Calculated properties

ScH2 on GaAs(110) by r2SCAN with HSE06 band edges (remark: this method failed its lab check) → electron barrier 0.59 eV, hole barrier 0.63 eV
RhIrTe4 (space group P2/m) by r2SCAN+rVV10 → mean interband ε2 from 800 to 2500 nm 22
MgAg$_{2}$GeSe$_{4}$ (space group #40) by MS1 → mean electron mass 0.10 electron masses
Cr$_{23}$C$_{6}$ (chromium carbide) (space group #225) by r²SCAN → reflectance (450 nm) 57 %, reflectance (550 nm) 57 %, reflectance (633 nm) 57 %, reflectance (650 nm) 57 %
Ba$_{2}$CaSbBr$_{2}$Cl (space group #123) by rev-vdW-DF2 → lowest optical phonon at the zone centre (negative if imaginary) -55.22 cm⁻¹
Y$_{3}$PdAl$_{2}$ intermetallic (space group #123) by r²SCAN → quadrupole coupling size (Al) 0.960 MHz, highest NQR line (Al) 0.288 MHz
Zn$_{2}$Ga$_{3}$Al$_{6}$ intermetallic (space group #166) by r²SCAN → mean Bader charge (Zn) -0.43 e, mean Bader charge (Ga) -0.43 e, mean Bader charge (Al) 0.36 e
spinel dimagnesium silicate, aluminum-for-silicon substitution (AlSi) by r2SCAN with HSE06 band edges (remark: further charges may be stable) → unpaired electrons (charge 0) 1, unpaired electrons (charge -1) 0.00